Calculated properties

Within DFT (r2SCAN), PtZn2Al (space group Pmmn) is found to have an energy above hull of 101 meV/atom, a cohesive energy of 3.57 eV/atom, a states at Fermi level of 0.25 per eV per atom, an unenhanced Sommerfeld coefficient of 2.32 mJ/(mol K²), a density of 10.3 g/cm³ and a formation energy with spin-orbit coupling of -0.501 eV/atom. Within PBEsol+DMFT, CrCo3Te4 (space group P-43m) is found to have an electronic heat capacity coefficient γ of 39.288 mJ/(mol K²). Within DFT (r2SCAN), Rh2AgB (space group P-3m1) is found to have an energy above hull of 63 meV/atom, a cohesive energy of 5.16 eV/atom, a states at Fermi level of 0.45 per eV per atom, an unenhanced Sommerfeld coefficient of 4.24 mJ/(mol K²) and a density of 10.19 g/cm³. YbAg (space group Pm-3m) was studied in DFT (r2SCAN), where its vibrational entropy (50 K) equals 23.2 J/(mol K), its vibrational entropy (100 K) equals 51.0 J/(mol K), its vibrational entropy (200 K) equals 83.6 J/(mol K), its vibrational entropy (298 K) equals 103.2 J/(mol K), its vibrational entropy (600 K) equals 137.8 J/(mol K) and its vibrational entropy (1000 K) equals 163.2 J/(mol K). MnFe4Co4Ni (space group P4mm) (-1.5% uniaxial strain along [110]) was studied in PBEsol+DMFT, where its electronic heat capacity coefficient γ equals 124.9 mJ/(mol K²). BaVO2H (space group P4/mmm) was studied in PBEsol+DMFT, where its electronic heat capacity coefficient γ equals 31.815 mJ/(mol K²). Within DFT (r2SCAN), NbRhIrPt (space group Pmmm) is found to have an energy above hull of 30 meV/atom, a cohesive energy of 6.81 eV/atom, a states at Fermi level of 0.64 per eV per atom, an unenhanced Sommerfeld coefficient of 6.04 mJ/(mol K²), a density of 16.2 g/cm³ and a formation energy with spin-orbit coupling of -0.639 eV/atom. Sc4CuC2Bi (space group P-6m2) was studied in DFT (r2SCAN), where its energy above hull equals 85 meV/atom, its cohesive energy equals 5.25 eV/atom, its states at Fermi level equals 0.35 per eV per atom, its unenhanced Sommerfeld coefficient equals 6.64 mJ/(mol K²), its density equals 5.69 g/cm³ and its formation energy with spin-orbit coupling equals -0.554 eV/atom. A (010) slab of V2FePt3 (about 11 Å thick ({110} on the underlying tetragonal axes)) was studied in PBEsol+DMFT (remark: not the ground state), where its electronic heat capacity coefficient γ equals 40.320 mJ/(mol K²). SrPdP (space group I41md) (-1% uniaxial strain along [100]) was studied in PBEsol+DMFT, where its electronic heat capacity coefficient γ equals 2.889 mJ/(mol K²). TiV4W2 (space group P1) was studied in DFT (r2SCAN), where its energy above hull equals 35 meV/atom, its cohesive energy equals 5.63 eV/atom, its states at Fermi level equals 1.04 per eV per atom, its unenhanced Sommerfeld coefficient equals 17.22 mJ/(mol K²), its density equals 10.13 g/cm³ and its formation energy with spin-orbit coupling equals -0.013 eV/atom. Within r2SCAN+U, monoclinic LaMn7O12 is found to have an energy above hull of 7 meV/atom, a states at Fermi level of 0.14 per eV per atom, an unenhanced Sommerfeld coefficient of 6.4 mJ/(mol K²) and a density of 5.65 g/cm³. Within DFT (r2SCAN), MgNi2H3 (space group Cmce) is found to have an energy above hull of 0.0 meV/atom, a cohesive energy of 3.20 eV/atom, a states at Fermi level of 0.19 per eV per atom, an unenhanced Sommerfeld coefficient of 2.64 mJ/(mol K²) and a density of 5.30 g/cm³. Within DFT (r2SCAN), AuSn2 with 8/16 of the Sn sublattice occupied by Ga is found to have a volume change on forming from the elements of 2.25 %, a heat of formation of -0.164 eV/atom and an energy above competing phases of 0.035 eV/atom. Ba2Pt7Zn12 (space group P-6) was studied in DFT (r2SCAN), where its energy above hull equals 34 meV/atom, its cohesive energy equals 3.50 eV/atom, its states at Fermi level equals 0.33 per eV per atom, its unenhanced Sommerfeld coefficient equals 16.4 mJ/(mol K²), its density equals 10.94 g/cm³ and its formation energy with spin-orbit coupling equals -0.541 eV/atom. Li3Zn2 (space group R-3m) was studied in DFT (r2SCAN), where its energy above hull equals 1 meV/atom, its cohesive energy equals 1.70 eV/atom, its states at Fermi level equals 0.33 per eV per atom, its unenhanced Sommerfeld coefficient equals 3.85 mJ/(mol K²) and its density equals 3.37 g/cm³.